DFT results

formula, space group, theory, result
WNi, "Cmcm, No. 63", EAM (force field), unit cell volume 111.8 Å³; number of formula units Z 4
Zr3C2N, "P6_322, No. 182", DFT-PBEsol, unit cell volume (Z = 2) 148.9 Å³
TiSn3S8, R-3m, DFT (LDA), "unit cell volume (hexagonal axes, 36 atoms) 770.2 Å³"
Ba4Ga, I4/m, r2SCAN+SOC, unit cell volume 511.9 Å³; number of formula units Z 2
orthorhombic SrPbO3, "Pnma, No. 62", DFT-r2SCAN, unit cell volume 295.2 Å³; number of formula units Z 4
TiWP2, P-3m1, DFT-r2SCAN, unit cell volume 58.90 Å³; number of formula units Z 1
TiNi2Si2, "P4/nmm, No. 129", MACE-MPA-0 (machine-learned potential), unit cell volume 132.9 Å³; number of atoms in the cell 10
FePtNi, "I4mm, No. 107", EAM (force field), unit cell volume (6 atoms) 70.05 Å³; volume per atom 11.67 Å³
Ni3InSn2, "P6/mmm, No. 191", DFT-r2SCAN, unit cell volume (6 atoms) 102.1 Å³; volume per atom 17.01 Å³
RuPSe, "P2_1/c, No. 14", DFT-PBEsol, unit cell volume 192.5 Å³; number of formula units Z 4; volume per atom 16.04 Å³
face-centered cubic V, -, DFT-r2SCAN, unit cell volume (4 atoms) 55.05 Å³
La2IrI2, "P-3m1, No. 164", vdW-DF-cx, unit cell volume (5 atoms) 169.0 Å³; volume per atom 33.80 Å³
AlNbMo4, P-3m1, PET-OMat-S (machine-learned potential), unit cell volume 96.22 Å³; number of atoms in the cell 6
LiMgZn3P3, Cm, DFT-r2SCAN, unit cell volume 281.4 Å³; number of atoms in the cell 16
InAlO3, "Pm-3m, No. 221", WC, unit cell volume (Z = 1) 50.04 Å³; volume per atom 10.01 Å³
Li2Mg4CoAu, "R-3m, No. 166", MACE-MPA-0 (machine-learned potential), unit cell volume (hexagonal axes) 406.1 Å³; number of atoms in the cell 24